Task: estimate the PBEsol result for NaCl-type ZnTe.
Answer: cell volume V (Z = 4) 179.9 Å³